Simulation summary

DFT-r2SCAN gives Cs3AlO3 in P2_1/c (at a temperature of 300 K) a frequency below which phonons contribute 50% of κL in 100 nm grains of 29 1/cm and a frequency below which phonons contribute 90% of κL in 100 nm grains of 309 1/cm.